[DFT-r2SCAN] V2Ni9Ge [P4/mmm]: E above hull = 30 meV atom⁻¹, E_coh per atom = 4.79 eV atom⁻¹, electronic density of states at the Fermi level N(E_F) = 0.79 per eV per atom, Sommerfeld parameter γ from the bare DOS at E_F = 22.4 mJ/(mol K²), density ρ = 8.87 g/cm3
[PBEsol+DMFT] D022 VAl3 [I4/mmm]: γ_el = 3.168 mJ/(mol K²)
[DFT-r2SCAN] LaRhGe2 [Cmcm]: E above hull = 0.0 meV atom⁻¹, E_coh per atom = 5.21 eV atom⁻¹, electronic density of states at the Fermi level N(E_F) = 0.44 per eV per atom, Sommerfeld parameter γ from the bare DOS at E_F = 4.16 mJ/(mol K²), density ρ = 7.77 g/cm3
[DFT-r2SCAN] bulk Ni3In: reaction volume change ΔV/V_0 (elements → compound) = -12.4 %, heat of formation = -22.24 kJ/mol, energy above the convex hull of competing phases = 20.8 kJ/mol
[DFT-r2SCAN] SrCaMgGa [F-43m]: E above hull = 88 meV atom⁻¹, E_coh per atom = 2.34 eV atom⁻¹, electronic density of states at the Fermi level N(E_F) = 0.57 per eV per atom, Sommerfeld parameter γ from the bare DOS at E_F = 5.40 mJ/(mol K²), density ρ = 3.12 g/cm3
[r2SCAN+rVV10] amorphous Ge38Sb6Te29Se27 (remark: a learned potential made the glass): vibrational entropy at 300 K = 5.26 k_B per atom, zero-point energy (ZPE) = 23.1 meV atom⁻¹
[r2SCAN+U] MgNi2O4 [Pnma]: E above hull = 84 meV atom⁻¹, electronic density of states at the Fermi level N(E_F) = 0.15 per eV per atom, Sommerfeld parameter γ from the bare DOS at E_F = 2.45 mJ/(mol K²), density ρ = 5.47 g/cm3
[DFT-r2SCAN] CaCuP2 [Fmm2]: E above hull = 97 meV atom⁻¹, E_coh per atom = 3.88 eV atom⁻¹, electronic density of states at the Fermi level N(E_F) = 0.42 per eV per atom, Sommerfeld parameter γ from the bare DOS at E_F = 3.92 mJ/(mol K²), density ρ = 3.83 g/cm3
[PBEsol+DMFT] Zr3TiN [C2/m]: γ_el = 15.890 mJ/(mol K²)
[DFT-r2SCAN] Ca2Ag4InSn3 [P-4m2]: E above hull = 56 meV atom⁻¹, E_coh per atom = 3.08 eV atom⁻¹, electronic density of states at the Fermi level N(E_F) = 0.42 per eV per atom, Sommerfeld parameter γ from the bare DOS at E_F = 10.0 mJ/(mol K²), density ρ = 6.77 g/cm3, formation energy with SOC = -0.301 eV atom⁻¹
[PBEsol+DMFT at 600 K with a fixed double counting] Nb4GaC2 [Cmcm]: spectral weight on magnetic ions normalised to the total at the poorer edge of the DMFT energy gap, assigned 0 if there is no gap or a broad band sets it = 0.00 %, electronic heat capacity coefficient by DMFT = 8.078 mJ/(mol K²)
[DFT-r2SCAN] Ni8GaGe2 [Immm]: E above hull = 46 meV atom⁻¹, E_coh per atom = 4.57 eV atom⁻¹, electronic density of states at the Fermi level N(E_F) = 0.51 per eV per atom, Sommerfeld parameter γ from the bare DOS at E_F = 13.1 mJ/(mol K²), density ρ = 8.93 g/cm3
[r2SCAN+U] kieserite-type NiSeO4·H2O: isochoric heat capacity C_V at T = 50 K = 20.7 J/(mol K), isochoric heat capacity C_V at T = 100 K = 56.7 J/(mol K), isochoric heat capacity C_V at T = 200 K = 107.1 J/(mol K), isochoric heat capacity C_V at T = 298 K = 136.8 J/(mol K), isochoric heat capacity C_V at T = 600 K = 179.1 J/(mol K), isochoric heat capacity C_V at T = 1000 K = 198.9 J/(mol K)
[DFT-r2SCAN] HfZn2Ga5 [C2/m]: E above hull = 72 meV atom⁻¹, E_coh per atom = 3.08 eV atom⁻¹, electronic density of states at the Fermi level N(E_F) = 0.30 per eV per atom, Sommerfeld parameter γ from the bare DOS at E_F = 5.68 mJ/(mol K²), density ρ = 8.17 g/cm3, formation energy with SOC = -0.138 eV atom⁻¹
[a learned potential, harmonic, at constant volume, without any electrons' part, on a structure that the potential relaxed and DFT didn't] Ag8Mg16Al7SbTe32 [I-42m]: harmonic heat capacity at 298 K by a learned potential = 1504 J/(mol K)
[PBEsol+DMFT] MoPt12 [Im-3]: γ_el = 35.33 mJ/(mol K²)
[r2SCAN+rVV10] Ba4ZnIn [P4/mmm]: E above hull = 25 meV atom⁻¹, E_coh per atom = 2.48 eV atom⁻¹, electronic density of states at the Fermi level N(E_F) = 0.61 per eV per atom, Sommerfeld parameter γ from the bare DOS at E_F = 8.64 mJ/(mol K²), density ρ = 4.50 g/cm3
[a learned potential, quasi-harmonic to first order, at constant pressure, without any electrons' part, on a structure that the potential relaxed and DFT didn't] Cd9Te7Se2 [P-4m2]: C_p at 300 K (MLIP) = 439 J/(mol K)
[DFT-r2SCAN] Ni2PtCu3 [R-3m]: E above hull = 64 meV atom⁻¹, E_coh per atom = 4.49 eV atom⁻¹, electronic density of states at the Fermi level N(E_F) = 0.69 per eV per atom, Sommerfeld parameter γ from the bare DOS at E_F = 9.72 mJ/(mol K²), density ρ = 11.7 g/cm3, formation energy with SOC = -0.038 eV atom⁻¹
[DFT-r2SCAN] MgCuAl3 [Pnma]: E above hull = 41 meV atom⁻¹, E_coh per atom = 3.39 eV atom⁻¹, electronic density of states at the Fermi level N(E_F) = 0.26 per eV per atom, Sommerfeld parameter γ from the bare DOS at E_F = 3.05 mJ/(mol K²), density ρ = 3.34 g/cm3
[PBEsol+DMFT] CaCo2Si2N(100) surface [I4/mmm], 5.5 Å film: γ_el = 20.304 mJ/(mol K²)
[DFT-r2SCAN] La5MgS8 [I-4]: E above hull = 69 meV atom⁻¹, E_coh per atom = 5.53 eV atom⁻¹, electronic density of states at the Fermi level N(E_F) = 0.39 per eV per atom, Sommerfeld parameter γ from the bare DOS at E_F = 12.9 mJ/(mol K²), density ρ = 4.90 g/cm3
[DFT-r2SCAN] TlInS2 [R3m]: minimum optical phonon frequency ω_min at the Γ point (imaginary modes negative) = 47.30 1/cm, orientation-averaged linear thermal expansion coefficient α_L(300 K) = 19.07 ppm/K, linear thermal expansion coefficient perpendicular to the c axis at 300 K = 10.98 ppm/K, linear expansion coefficient α_∥c at 300 K = 35.23 ppm/K, average Grüneisen parameter at 300 K = 1.841, constant-pressure heat capacity (Cp) at 300 K = 97.68 J/(mol K)
[PBEsol+DMFT] NbZn3Pt4 [I4/mmm]: γ_el = 14.200 mJ/(mol K²)